Crystal, Space group, Method, Magnetization M [μB per atom]
tetragonal NiPdH, P4/mmm, r²SCAN, 0.24